First-principles data

We ran DFT-r2SCAN on BaZnIn (C2/m) and found that its bulk modulus is 23 GPa.

When trigonal Fe₂In₃ (P3̄m1) is calculated with DFT-r2SCAN, the bulk modulus is 76 GPa.

When Pd2Cu2InSn (I4mm) is calculated with SevenNet-0 (machine-learned potential), the bulk modulus is 103 GPa.

We ran DFT-r2SCAN on monoclinic GaNaP (C2/m) and found that its bulk modulus is 43 GPa.

We ran r²SCAN+U on monoclinic FeInNiO₄ (P2₁/m) and found that its bulk modulus is 170 GPa.

We ran DFT-r2SCAN on hexagonal C₂SeSnTi₄ (P6̄m2) and found that its bulk modulus is 154 GPa.

We ran CHGNet 0.3.0 (machine-learned potential) on monoclinic ClFeO₂Sr (C2/m) (remark: not the ground state) and found that its bulk modulus is 48 GPa.

When hexagonal NY (P6₃/mmc) is calculated with DFT-r2SCAN, the bulk modulus is 137 GPa.